Calculated properties

[r²SCAN] Nb2Ni7 (C2/m): elastic constant (C11) = 411 GPa, elastic constant (C12) = 166 GPa, elastic constant (C13) = 130 GPa, elastic constant (C22) = 391 GPa, elastic constant (C23) = 159 GPa, elastic constant (C33) = 415 GPa
[r2SCAN+rVV10] C₈H₁₂FeK₂N₁₂ (R3̄): elastic constant (C15) = 1.1 GPa
[r2SCAN+rVV10] C₇H₁₁NO₃S (Cc): elastic constant (C11) = 23.5 GPa, elastic constant (C12) = 14.1 GPa, elastic constant (C13) = 7.0 GPa, elastic constant (C22) = 26.4 GPa, elastic constant (C23) = 6.3 GPa, elastic constant (C33) = 34.4 GPa
[r2SCAN+rVV10] MnO₈Se₂ (C2/m): elastic constant (C46) = -3.2 GPa